{"formula": "C7H3ClN2O2", "sg": "P-1", "xc": "r2SCAN+D3(BJ)-ATM", "remark": "doubtful", "harmonic mean of the directional hole effective masses [m_0]": 3.296}